Calculated properties

Q: What does r²SCAN give for KNa₁₁BiNb₃O₁₆ (No. 1)?
A: The total magnetic moment per formula unit is 0.00 μB.

Task: estimate the r²SCAN result for NaMg2AlB4 (P63/mmc).
Answer: total magnetic moment per formula unit 0.00 μB

Q: What does r2SCAN+rVV10 give for NaAcSe₂ (No. 164)?
A: The total magnetic moment per formula unit is 0.00 μB.

Q: What does r²SCAN give for hexagonal PuGa₃?
A: The total magnetic moment per formula unit is 0.00 μB.

Task: estimate the GGA-PBEsol result for Ti₇S₈ (No. 38).
Answer: total magnetic moment per formula unit 0.00 μB

Task: estimate the r2SCAN+rVV10 result for YC (C2/m).
Answer: total magnetic moment per formula unit 0.00 μB

Q: What does GGA-PBE give for L12 GaNi₃?
A: The total magnetic moment per formula unit is 0.73 μB.

Task: estimate the r2SCAN+rVV10 result for Cs₂ZnSnS₄ (No. 5).
Answer: total magnetic moment per formula unit 0.00 μB

Q: What does r²SCAN give for europium trihydride (No. 225)?
A: The total magnetic moment per formula unit is 0.00 μB.

Q: What does HSE give for SnGeO₄ (No. 82)?
A: The total magnetic moment per formula unit is 0.00 μB.

Task: estimate the GGA-PBE result for Cs2O (Pn-3m).
Answer: total magnetic moment per formula unit 0.00 μB

Task: estimate the r2SCAN+rVV10 result for K₂Th₂Se₅ (No. 64).
Answer: total magnetic moment per formula unit 0.00 μB

Q: What does r2SCAN+U give for Mg₄VO₅ (No. 12)?
A: The total magnetic moment per formula unit is 0.00 μB.

Task: estimate the r²SCAN result for Ca₂AlSi₃ (No. 69).
Answer: total magnetic moment per formula unit 0.00 μB

Q: What does r²SCAN give for CoRhAl₂ (No. 225)?
A: The total magnetic moment per formula unit is 0.00 μB.

Q: What does PBEsol+SOC give for VCo₇ (No. 187) (remark: doubtful)?
A: The total magnetic moment per formula unit is 7.37 μB.